Compound	Space group	Functional	Result
LiLaTeF₂	R3̄m	DFT-HSE06	volume of the unit cell (hexagonal axes, Z = 6) 570.3 Å³
ZrCo₂Ge₂	I4/mmm	DFT-PBE	volume of the unit cell 147.2 Å³; number of atoms in the cell 10
Ag₂Cu₂Cl₅	P2₁/m	r²SCAN+U+rVV10	volume of the unit cell 374.2 Å³; number of atoms in the cell 18
Pb2InNbO6	Fm-3m	DFT-r2SCAN	volume of the unit cell 552.3 Å³; number of formula units Z 4
CaMgS₂	R3̄m	r²SCAN+rVV10	volume of the unit cell (hexagonal axes) 240.7 Å³; number of atoms in the cell 12; volume per atom 20.06 Å³
brookite (TiO₂)	-	DFT (LDA)	volume of the unit cell 250.0 Å³; number of formula units Z 8; volume per atom 10.41 Å³
Ag15P4S16Cl3	I-43d	DFT-HSE06	volume of the unit cell (Z = 4) 3386 Å³; volume per atom 22.28 Å³
Ti4Au2SiN2	P63/mmc	DFT-r2SCAN	volume of the unit cell 241.2 Å³; number of formula units Z 2
PbCaF4	R-3m	DFT-PBE	volume of the unit cell (hexagonal axes, 36 atoms) 576.4 Å³
Sc₈CoZn₃	P6₃mc	DFT-r2SCAN	volume of the unit cell (Z = 2) 480.7 Å³
SiN2	Pa-3	DFT-r2SCAN	volume of the unit cell (Z = 4) 87.48 Å³
NaBC	P6̄m2	DFT-r2SCAN	volume of the unit cell 28.29 Å³; number of formula units Z 1; volume per atom 9.430 Å³
Cs₂NaAlBr₅F	I4mm	DFT (LDA)	volume of the unit cell (Z = 2) 550.5 Å³
TaNb₃N₄	C2	DFT-PBEsol	volume of the unit cell 170.5 Å³; number of formula units Z 2
LaCrB4	Cmmm	DFT-r2SCAN	volume of the unit cell 263.1 Å³; number of atoms in the cell 24
SiGe₃	P3m1	GFN1-xTB (tight binding)	volume of the unit cell 94.92 Å³; number of formula units Z 1; volume per atom 23.73 Å³
WFeSi	F4̄3m	DFT-r2SCAN	volume of the unit cell 167.4 Å³; number of atoms in the cell 12
TlMn2Cl6	P-31m	r²SCAN+U+rVV10	volume of the unit cell 223.0 Å³; number of formula units Z 1
Y₃AlO	Pm3̄m	HISS	volume of the unit cell 104.7 Å³; number of formula units Z 1; volume per atom 20.93 Å³
Cs₂LiCdF₆	Fm3̄m	DFT-PBEsol	volume of the unit cell (40 atoms) 644.7 Å³; volume per atom 16.12 Å³
RhTeI	C2/m	r²SCAN+rVV10	volume of the unit cell (Z = 4) 334.9 Å³; volume per atom 27.91 Å³
SrNi₂Zn	R3m	DFT-r2SCAN	volume of the unit cell (hexagonal axes, Z = 3) 231.6 Å³
BaNpO3	Pm-3m	r²SCAN+rVV10	volume of the unit cell (Z = 1) 86.25 Å³
Mn₂CoRu₃Sn₂	Fmmm	MACE-MPA-0 (machine-learned potential)	volume of the unit cell (Z = 4) 478.2 Å³
Mn₆TaO₁₂	R3̄	r²SCAN+U	volume of the unit cell (hexagonal axes, 114 atoms) 1211 Å³
rock-salt ZrN	-	vdW-DF-cx	volume of the unit cell (Z = 4) 95.04 Å³
ordered Ga₀.₂₅In₀.₇₅As	P2/m	DFT-r2SCAN	volume of the unit cell 178.1 Å³; number of atoms in the cell 8
Ti₂TaCo₃	P4/mmm	DFT-PBEsol	volume of the unit cell (Z = 1) 77.41 Å³; volume per atom 12.90 Å³
HfTiO4	I-4m2	DFT-PBE	volume of the unit cell (12 atoms) 156.8 Å³
LiHf₆Zr₁₀O₂₉N	P1	DFT-r2SCAN	volume of the unit cell 564.0 Å³; number of formula units Z 1; volume per atom 12.00 Å³
GaAl₂Sb₃	P3m1	PET-OMat-S (machine-learned potential)	volume of the unit cell (6 atoms) 181.0 Å³
CrFeCoGaC	Pmmm	SevenNet-0 (machine-learned potential)	volume of the unit cell (Z = 1) 54.69 Å³